Compound, Symmetry, Theory, Remark, Result
orthorhombic scandium chromium fluoride ScCrF₅, "Pmma, orthorhombic", r2SCAN+U+rVV10, -, unit cell volume 191.1 Å³; number of atoms in the cell 14
trigonal InAl₂BSb₄, "P3m1, trigonal", PET-MAD-S 1.6 (machine-learned potential), -, unit cell volume (Z = 1) 223.0 Å³
M-carbon (C), -, PBEsol, -, cell volume 94.28 Å³; number of atoms in the cell 16; volume per atom 5.892 Å³
monoclinic potassium gadolinium chloride K₃GdCl₆, "P2₁/c, monoclinic", r2SCAN+rVV10, -, cell volume V 605.8 Å³; number of formula units Z 2; volume per atom 30.29 Å³
monoclinic strontium scandium selenide SrSc₂Se₄, "P2/m, monoclinic", r2SCAN+rVV10, -, cell volume V (Z = 1) 187.7 Å³
Ga2AlSb3, I-4m2, PET-OMat-S (machine-learned potential), -, conventional cell volume 361.1 Å³; number of atoms in the cell 12
tetragonal niobium titanium indium boride NbTi₂InB, "P4/mmm, tetragonal", AM05, -, unit cell volume 80.32 Å³; number of formula units Z 1
orthorhombic Fe₃Sb₂O₄Br₄, "Cmce, orthorhombic", r2SCAN+U+rVV10, -, cell volume (52 atoms) 1128 Å³
tetragonal CaIr₂Al₃ intermetallic, "P4/mmm, tetragonal", HSE06, -, volume of the unit cell 98.24 Å³; number of formula units Z 1
rhombohedral H₃OBr, "R3m, rhombohedral", rVV10, doubtful: it relaxed to a cell whose proportions differ from the given one's by over 8%, "cell volume (hexagonal axes, 15 atoms) 192.8 Å³; volume per atom 12.85 Å³"
tetragonal Pb₃O₄, -, r2SCAN+rVV10, -, volume of the unit cell (28 atoms) 514.6 Å³
Mg2Zn6S5Se3, P3m1, PBEsol, -, cell volume V 338.9 Å³; number of formula units Z 1
orthorhombic cesium indium oxide CsIn₃O₅, "Pnma, orthorhombic", r2SCAN, -, unit-cell volume 564.8 Å³; number of atoms in the cell 36
Co6ZrSi4, P-6m2, PBEsol, -, unit cell volume (Z = 1) 127.6 Å³
CsRbSe, F-43m, rSCAN, -, unit-cell volume 565.7 Å³; number of atoms in the cell 12; volume per atom 47.14 Å³
trigonal cesium sodium tungsten chloride CsNaWCl₆, "P312, trigonal", r2SCAN, -, volume of the conventional unit cell (9 atoms) 305.2 Å³; volume per atom 33.92 Å³
monoclinic zirconium palladium nickel germanide ZrPd₂NiGe₄, "Pm, monoclinic", r2SCAN, doubtful: it relaxed to a cell whose proportions differ from the given one's by over 8%, cell volume 134.8 Å³; number of formula units Z 1
trigonal copper cobalt antimonide Cu₉CoSb₂, "P-3m1, trigonal", MACE-MPA-0 (machine-learned potential), -, unit-cell volume 166.0 Å³; number of atoms in the cell 12
B2 CoSi, -, HSE12s, -, volume of the unit cell 21.00 Å³; number of atoms in the cell 2
monoclinic In₃Ga₃B₂N₈, "Cm, monoclinic", PET-MAD-S 1.6 (machine-learned potential), -, unit-cell volume 377.9 Å³; number of atoms in the cell 32
cubic cesium palladium fluoride CsPdF₃, "Pm-3m, cubic", PBE, -, cell volume V 86.65 Å³; number of formula units Z 1; volume per atom 17.33 Å³
rhombohedral scandium gallium nitride Sc₄GaN₅, "R3m, rhombohedral", r2SCAN, -, conventional cell volume (hexagonal axes) 418.3 Å³; number of formula units Z 3; volume per atom 13.94 Å³
tetragonal potassium silver bromide K₂Ag₂Br₅, "P4/mmm, tetragonal", r2SCAN+rVV10, -, unit cell volume (9 atoms) 278.3 Å³; volume per atom 30.92 Å³
rhombohedral Ni₃TeO₆, "R3, rhombohedral", PBEsol, -, "volume of the unit cell (hexagonal axes, 30 atoms) 306.0 Å³"